DFT results

PBEsol+DMFT run on Sc2Rh6B (Fm-3m), (111) surface, 4.6 Å film finished: largest screened d-shell local moment in the paramagnetic phase = 0.167 Bohr magnetons, max. instantaneous d moment = 1.227 Bohr magnetons, quasiparticle mass renormalization = 1.247
PBEsol+DMFT run on Hf9Ta2NbO3 (P-3m1), uniaxial strain ε = -1.5% along [0001] finished: largest screened d-shell local moment in the paramagnetic phase = 0.117 Bohr magnetons, max. instantaneous d moment = 1.749 Bohr magnetons, quasiparticle mass renormalization = 1.018
PBEsol+DMFT run on CoSn2I6 (C2/m) finished: largest screened d-shell local moment in the paramagnetic phase = 1.918 Bohr magnetons, max. instantaneous d moment = 1.962 Bohr magnetons
PBEsol+DMFT run on FeBiO4 (I41md), (110) surface, 7.3 Å film finished: largest screened d-shell local moment in the paramagnetic phase = 3.651 Bohr magnetons, max. instantaneous d moment = 3.794 Bohr magnetons